HSE06 with r2SCAN's spin-orbit shift predicts that a LaOCl/HfS2 van der Waals heterostructure has a theoretical bandgap of HfS2 of 2.01 eV and a theoretical bandgap of LaOCl of 5.90 eV.
HSE06 with r2SCAN's spin-orbit shift predicts that a CH/HfS2 van der Waals heterostructure (remark: unreliable, as it has next to no gap) has a theoretical bandgap of HfS2 of 2.01 eV and a theoretical bandgap of CH of 4.32 eV.
HSE06 with r2SCAN's spin-orbit shift predicts that a CF/GaS van der Waals heterostructure has a theoretical bandgap of GaS of 3.30 eV and a theoretical bandgap of CF of 4.91 eV.
HSE06 with r2SCAN's spin-orbit shift predicts that a PtTe2/MoxW1−xSe2 (x = 0.75) van der Waals heterostructure has a theoretical bandgap of Mo0.75W0.25Se2 of 1.78 eV and a theoretical bandgap of PtTe2 of 0.646 eV.
HSE06 with r2SCAN's spin-orbit shift predicts that ZnPS3 on BiOI has a theoretical bandgap of BiOI of 2.01 eV and a theoretical bandgap of ZnPS3 of 3.43 eV.
HSE06 with r2SCAN's spin-orbit shift predicts that MgPSe3 on MoSTe has a theoretical bandgap of MoSTe of 1.49 eV and a theoretical bandgap of MgPSe3 of 3.04 eV.
HSE06 with r2SCAN's spin-orbit shift predicts that a ZrSe3/ZrSe2 van der Waals heterostructure has a theoretical bandgap of ZrSe2 of 1.075 eV and a theoretical bandgap of ZrSe3 of 1.222 eV.
HSE06 with r2SCAN's spin-orbit shift predicts that a MoS2/ZrS2 van der Waals heterostructure has a theoretical bandgap of ZrS2 of 1.98 eV and a theoretical bandgap of MoS2 of 2.07 eV.
HSE06 with r2SCAN's spin-orbit shift predicts that a MoSTe/MoxW1−xS2 (x = 0.5) van der Waals heterostructure has a theoretical bandgap of Mo0.5W0.5S2 of 2.05 eV and a theoretical bandgap of MoSTe of 1.49 eV.
HSE06 with r2SCAN's spin-orbit shift gives a GaS/In2Se3-tet van der Waals heterostructure a theoretical bandgap of In2Se3-tet of 1.50 eV and a theoretical bandgap of GaS of 3.30 eV.
HSE06 with r2SCAN's spin-orbit shift gives a HfNBr/SnSb2Te4 van der Waals heterostructure a theoretical bandgap of SnSb2Te4 of 0.585 eV and a theoretical bandgap of HfNBr of 2.97 eV.